DFT (r2SCAN) run on sulfohalite (Na₆S₂O₈ClF), at 300 K finished: constant-volume heat capacity = 2.22 MJ/(m³ K)
r²SCAN+D3(BJ) run on Hf3TaS2Te5Se [Pm], +3% biaxial strain in the (010) plane finished: atomic volume = 28.7 Å³/atom
r²SCAN+U run on VFeF₆ [R3̄] finished: C11 = 69.9 GPa, C12 = -21.0 GPa, C13 = 28.8 GPa, C33 = 108 GPa, C44 = 60.5 GPa, C14 = -29.5 GPa
r²SCAN+U run on sidorenkite (sodium manganese carbonophosphate) finished: θ_CW = -11 K
DFT (r2SCAN) run on SnNiZr₁₀Sb₄ [I422] finished: net spin moment = 0.00 μ_B/atom
DFT (r2SCAN) run on Nb₂Fe₂LuLaCa₂SrAs₂N₆S [I4mm] finished: site magnetic moment (max.) = 2.84 μB, magnetisation μ_0M = 0.00 T, magnitude of the spin polarisation of the Fermi-level density of states = 0.00 %, ferromagnetic stabilization energy relative to the lowest competing magnetic order = -333 meV per magnetic atom
HSE03 run on Cu₂SrSiS₄ [I4̄2m], (100) face, 15.3 Å film finished: calculated bandgap = 2.32 eV; vs measured: bulk Cu2SrSiS4 (trigonal): band gap 3.04 eV
r²SCAN+U run on PbCo₂H₃P₃O₉ [Cm] finished: constant-volume specific heat (Cv, 298 K) = 0.489 J/g·K
r²SCAN+rVV10 run on SrCd₂Br₆·8H₂O [P2₁2₁2] finished: d_NN(O–H) = 0.97 angstrom, d_NN(H–Br) = 2.35 angstrom, d_NN(Sr–O) = 2.55 angstrom, d_NN(Cd–Br) = 2.73 angstrom
hybrid DFT (HSE06) run on K2Cu2USe4 [C2/m] finished: calculated bandgap = 1.69 eV
DFT (r2SCAN) run on Be₃SiAs₂Te₂ [P4̄m2] finished: bulk modulus K = 71 GPa
DFT (r2SCAN) run on Ga₄IrRu₂ [I4/mmm] finished: Ru 4d PDOS at E_F (states/eV/Ru atom) = 0.33, Ir 5d PDOS at E_F (states/eV/Ir atom) = 0.14, Ga 4s PDOS at E_F (states/eV/Ga atom) = 0.008, Ga 4p PDOS at E_F (states/eV/Ga atom) = 0.12